Computed values

When Zr2CrAg (P4/nmm) is calculated with PET-OMat, harmonic, at constant volume, on a structure that the potential relaxed and DFT didn't, the harmonic heat capacity at 298 K by a learned potential is 94.8 J/(mol K).

We ran r²SCAN+rVV10, harmonic, at constant volume on Sc5SiTe4 (I4/m) and found that its harmonic heat capacity at 298 K by r2SCAN is 235 J/(mol K).